Q: What does PBEsol give for BaSrFe2C6 (Fm-3m)?
A: The frequency of the lowest Γ-point optical mode (negative values denote imaginary frequencies) is -215.6 cm-1.

Q: What does PBEsol give for ZrTi2AlB (#123)?
A: The frequency of the lowest Γ-point optical mode (negative values denote imaginary frequencies) is 172.1 cm-1.